Calculated properties

With r²SCAN, we obtain for MgIn₂F₈ in C2/m an average electron effective mass of 0.52 m₀. Calculations on RbSnSe₂S in P-1 with r2SCAN+rVV10 yield a one-dimensional r.m.s. amplitude of vibration of rubidium atoms at 0 K of 0.060 angstrom, a one-dimensional r.m.s. amplitude of vibration of tin atoms at 0 K of 0.041 angstrom, a one-dimensional r.m.s. amplitude of vibration of selenium atoms at 0 K of 0.051 angstrom and a one-dimensional r.m.s. amplitude of vibration of sulfur atoms at 0 K of 0.059 angstrom. With r²SCAN, we obtain for sulvanite-type Cu₃VTe₄ (remark: signs depend on the cell's orientation) a d14 (SHG) of -30.8 pm/V. Calculations on V₄WRh₅ in Pmmm with r²SCAN yield a formation energy of -0.34 eV/atom. With r²SCAN, we obtain for Ba6In2O in P21/c a cell volume per atom of 40.2 Å3/atom. Calculations on InBi in P-6m2 with WC yield a near-Fermi-level density of states (DOS, window half-width ≈ 0.2 eV) of 0.546 states/eV per atom and a ⟨v_F⟩ of 9.389 10⁵ m/s. With r2SCAN+rVV10, we obtain for I-42d ZnSnAs2(101) on I-42d CdSnAs2(101), fit 3 (remark: not checked against measurements) a band offset VBM(ZnSnAs₂) − VBM(CdSnAs₂) of 0.08 eV and a band offset CBM(ZnSnAs₂) − CBM(CdSnAs₂) of 0.36 eV. Calculations on HfPdNiGa in F-43m with SCAN (remark: doubtful: it includes the strain energy of another functional's geometry) yield a formation energy of -0.66 eV/atom. With r2SCAN+rVV10, we obtain for ZrNAt in Pmmn an effective mass of electrons in the layer plane of 0.30 m₀, a DOS effective mass m_d* of the conduction band of 1.2 m₀, a 300 K effective density of conduction-band states N_C of 3.2e+19 cm⁻³, an energy difference between the first and second conduction bands of 1.64 eV, a hole mass of 0.39 m₀ and an effective mass of holes within the layers of 0.28 m₀. With r²SCAN, we obtain for Nb5MoSb2 in P-4m2 a σ_abs/V for a small spherical nanoparticle in water at λ = 400–700 nm of 9.4 μm²/μm³ and a σ_abs/V for a small spherical nanoparticle in water at λ = 700–1350 nm of 3.3 μm²/μm³. Calculations on Al_Be in HgBeTe₂ in I-42d with r2SCAN+rVV10 with HSE06 band edges yield a donor level (+1/0) above E_v of 1.89 eV and a donor level (+1/0) below E_c of 0.02 eV. With r2SCAN+rVV10, we obtain for P4/mbm Mo3B2(100) on R-3m Ba3As2O8(01-12) (remark: this method failed a lab check: work of separation) an interface separation energy of 1.49 J m-2. With r2SCAN shifted to the HSE06 gap, we obtain for LuZn₃As₃ in P6₃/mmc a static refractive index n(0) of 3.48, a high-frequency relative permittivity of 12.1, a refractive index at 589 nm of 4.45, a long-wavelength birefringence of 0.013, a birefringence Δn at 589 nm of 0.071 and a direct absorption onset at α = 1 μm⁻¹ of 1.89 eV. Calculations on Zr2Nb2MoN6 in Cmcm (temperature: 300) with r²SCAN yield a c-axis lattice thermal conductivity at 300 K from the Boltzmann transport equation with r2SCAN of 25.15 W/(m·K). With GGA-PBEsol, we obtain for Y₂Sc₃AgSe₈ in R3m a minimum optical phonon frequency ω_min at the Γ point (imaginary modes negative) of 50.44 cm-1. Calculations on CrP in P-6m2 with r²SCAN yield an elastic shear modulus of 141 GPa, an elastic modulus (E) of 346 GPa, a Poisson's ratio σ of 0.23, a ρ of 5.70 g/cc, a bulk modulus (K) of 205 GPa and a universal elastic anisotropy (A_U) of 0.39. In the lab, CrP (Pnma) shows a density of 5.49 g/cm³ (X-ray). With r²SCAN, we obtain for BaCu₂Al₃ in Cmcm an unscreened Drude plasma energy of 3.04 eV, a minimum Drude plasma frequency over polarization directions of 1.94 eV, a lowest plasmon excitation energy of 11.97 eV, an α_s (opaque sample) of 42 %, a luminous transmittance of a 10 nm thick film of 18 % and a width of the hyperbolic region of 0.00 eV. Calculations on AuAgIn₄ in P2/m (in the AuAgSn₄ lattice) with optPBE-vdW yield a near-Fermi-level density of states (DOS, window half-width ≈ 0.2 eV) of 0.426 states/eV per atom. Calculations on Rb2PdF2IBr in Pm with r2SCAN+D3(BJ) yield a cell volume per atom of 27.2 Å3/atom. Calculations on SrZn2Al2 in I4/mmm with r²SCAN yield a second-order elastic constant C11 of 129 GPa, a second-order elastic constant C12 of 13.1 GPa, a second-order elastic constant C13 of 44.2 GPa, a second-order elastic constant C33 of 103 GPa, a second-order elastic constant C44 of 53.9 GPa and a second-order elastic constant C66 of 40.7 GPa. Calculations on Ni₂Rh₅Pt₂ in C2/m with r²SCAN yield an average QTAIM charge of Ni of 0.34 e, an average QTAIM charge of Rh of 0.02 e and an average QTAIM charge of Pt of -0.39 e. With r2SCAN+rVV10, we obtain for IrAsTe in P2₁3 a ρ of 11.09 g/cc, a ΔE vs. competing phases of -64 meV atom⁻¹ and a cohesive energy (E_coh) of 4.87 eV/atom. When IrAsTe (pyrite type, Pa-3) is measured, the density is 11.19 g/cm³ (298 K, X-ray density). Calculations on MnPt₆Cu in Fm-3m with r²SCAN yield a magnetic moment per atom of 0.00 μB/atom. Calculations on Ca₃Cr₂O₇ in I4/mmm with r2SCAN+U yield an EFG V_zz (Cr) of -7.76 ×10²¹ V/m², a (V_xx − V_yy)/V_zz at the Cr site of 0.29, a modulus of the chromium nuclear quadrupole coupling e²Qq/h of 28.1 MHz and a highest nuclear quadrupole resonance frequency of chromium of 14.3 MHz. With r²SCAN, we obtain for AcGaF₆ in R-3m (external pressure of 12 GPa) a minimum optical phonon frequency ω_min at the Γ point (imaginary modes negative) of -115.0 cm-1. With r2SCAN+U, we obtain for epsilon-TiO a bulk modulus B of 191 GPa. With r2SCAN+rVV10, we obtain for La₄CSb₂ in I4/mmm a DOS-weighted average of E − E_F over occupied Sb 5s states of -9.41 eV, a Sb 5p orbital occupancy per atom of 3.8 and a DOS-weighted average of E − E_F over occupied Sb 5p states of -2.65 eV. With r²SCAN, we obtain for PrNdO₂(CN₂) in P3m1 an average electron effective mass of 1.10 m₀. Calculations on CuNb(PO₄)₂ in P2₁/m (T = 600 K) with r²SCAN yield a phonon frequency below which 50% of the heat is carried of 52 cm-1 and a phonon frequency below which 90% of the heat is carried of 235 cm-1. With r2SCAN+rVV10, we obtain for LiBaN in P2₁3 a formation energy of -0.59 eV/atom. Calculations on Rb₂PbCeO₄ in P2/m with r²SCAN yield a Ce–O nearest-neighbor distance of 2.20 angstrom, a Pb–O nearest-neighbor distance of 2.57 angstrom and a Rb–O nearest-neighbor distance of 2.84 angstrom. Calculations on the (112) surface of CaMgSi in Pnma with r²SCAN yield a surface formation energy of 0.95 J m-2.